- FrAgSnCl2F4 [C2]: PBEsol unit cell volume 455.8 Å³, number of formula units Z 2